{"formula": "Au₃CdNiSe₄", "sg": "P4̄3m", "xc": "PBE", "remark": "another spin order may be lower", "net moment [μB/formula unit]": 0.78}